r2SCAN+rVV10 run on N2O7Si in P-1, No. 2 finished: density = 2.17 g/cm³, energy above the convex hull of competing phases = 22 meV atom⁻¹, energy of cohesion = 4.48 eV atom⁻¹